DFT results

monoclinic In2TbNaCl6 (P21/c) by r²SCAN+rVV10 → field gradient Vzz (Na) 0.137 ×10²¹ V/m², field gradient's asymmetry (Na) 0.83, quadrupole coupling size (Na) 0.345 MHz, highest NQR line (Na) 0.191 MHz, field gradient Vzz (In) -1.34 ×10²¹ V/m², field gradient's asymmetry (In) 0.12
rhombohedral ZrS2 (R-3m) by r²SCAN+rVV10 → field gradient Vzz (Zr) -0.36 ×10²¹ V/m², field gradient's asymmetry (Zr) 0.00, quadrupole coupling size (Zr) 1.55 MHz, highest NQR line (Zr) 0.466 MHz, field gradient Vzz (S) -0.21 ×10²¹ V/m², field gradient's asymmetry (S) 0.00
Mo5CoRh6 (Immm) by DFT-r2SCAN → field gradient Vzz (Co) 3.43 ×10²¹ V/m², field gradient's asymmetry (Co) 0.86, quadrupole coupling size (Co) 34.8 MHz, highest NQR line (Co) 6.88 MHz
monoclinic Pt2Ni3Ta2 (C2/m) by DFT-r2SCAN → field gradient Vzz (Ta) -7.82 ×10²¹ V/m², quadrupole coupling size (Ta) 599 MHz, highest NQR line (Ta) 128 MHz
orthorhombic SnRh6Sc5 (Cmmm) by DFT-r2SCAN → field gradient Vzz (Sn) 1.29 ×10²¹ V/m², field gradient's asymmetry (Sn) 0.65
tetragonal Sn3AgCa4 (P4/mmm) by DFT-r2SCAN → field gradient Vzz (Ca) 0.55 ×10²¹ V/m², field gradient's asymmetry (Ca) 0.51, quadrupole coupling size (Ca) 0.542 MHz, highest NQR line (Ca) 0.113 MHz, field gradient Vzz (Ag) 0.61 ×10²¹ V/m², field gradient's asymmetry (Ag) 0.00
rhombohedral InAu4MgSc2 (R-3m) by DFT-r2SCAN → field gradient Vzz (Sc) 0.29 ×10²¹ V/m², field gradient's asymmetry (Sc) 0.00, quadrupole coupling size (Sc) 1.56 MHz, highest NQR line (Sc) 0.335 MHz, field gradient Vzz (Mg) -0.40 ×10²¹ V/m², field gradient's asymmetry (Mg) 0.00
Sr2IO6 (P4/mnc) by DFT-r2SCAN → field gradient Vzz (Sr) 7.67 ×10²¹ V/m², field gradient's asymmetry (Sr) 0.40, quadrupole coupling size (Sr) 56.6 MHz, highest NQR line (Sr) 9.31 MHz, field gradient Vzz (I) -3.28 ×10²¹ V/m², field gradient's asymmetry (I) 0.00
orthorhombic PdRhGe (Pnma) by DFT-r2SCAN → field gradient Vzz (Rh) 1.51 ×10²¹ V/m², field gradient's asymmetry (Rh) 0.23, field gradient Vzz (Pd) -1.58 ×10²¹ V/m², field gradient's asymmetry (Pd) 0.07, quadrupole coupling size (Pd) 25.1 MHz, highest NQR line (Pd) 7.53 MHz
monoclinic AlZn3Ag2 (C2/c) by DFT-r2SCAN → field gradient Vzz (Ag) -1.31 ×10²¹ V/m², field gradient's asymmetry (Ag) 0.58, field gradient Vzz (Al) 0.76 ×10²¹ V/m², field gradient's asymmetry (Al) 0.67, quadrupole coupling size (Al) 2.71 MHz, highest NQR line (Al) 0.757 MHz
trigonal Mn2TlNaI8 (P-3) by r²SCAN+U+rVV10 → field gradient Vzz (Mn) -1.01 ×10²¹ V/m², field gradient's asymmetry (Mn) 0.00, quadrupole coupling size (Mn) 8.06 MHz, highest NQR line (Mn) 2.42 MHz
orthorhombic AuCu2Ni (Pmmm) by DFT-r2SCAN → field gradient Vzz (Ni) -0.45 ×10²¹ V/m², field gradient's asymmetry (Ni) 0.87, quadrupole coupling size (Ni) 1.76 MHz, highest NQR line (Ni) 0.986 MHz, field gradient Vzz (Cu) 0.36 ×10²¹ V/m², field gradient's asymmetry (Cu) 0.12
tetragonal AlAg (P4/nmm) by DFT-r2SCAN → field gradient Vzz (Ag) -4.99 ×10²¹ V/m², field gradient's asymmetry (Ag) 0.00, field gradient Vzz (Al) -1.69 ×10²¹ V/m², field gradient's asymmetry (Al) 0.00, quadrupole coupling size (Al) 5.99 MHz, highest NQR line (Al) 1.80 MHz
Sc6SnP2Se3 (C2/m) by DFT-r2SCAN → field gradient Vzz (Sn) 6.70 ×10²¹ V/m², field gradient's asymmetry (Sn) 0.41, field gradient Vzz (P) -0.30 ×10²¹ V/m², field gradient's asymmetry (P) 0.89
tetragonal In5RhCa (P4/mmm) by DFT-r2SCAN → field gradient Vzz (Ca) 0.24 ×10²¹ V/m², field gradient's asymmetry (Ca) 0.00, quadrupole coupling size (Ca) 0.236 MHz, highest NQR line (Ca) 0.051 MHz, field gradient Vzz (Rh) -0.69 ×10²¹ V/m², field gradient's asymmetry (Rh) 0.00
orthorhombic RhHfSi (Pnma) by DFT-r2SCAN → field gradient Vzz (Hf) -9.09 ×10²¹ V/m², field gradient's asymmetry (Hf) 0.05, quadrupole coupling size (Hf) 741 MHz, highest NQR line (Hf) 159 MHz, field gradient Vzz (Rh) -3.67 ×10²¹ V/m², field gradient's asymmetry (Rh) 0.78